First-principles data

* AlIn3GeO8 (Cm): PBEsol B_0 114 GPa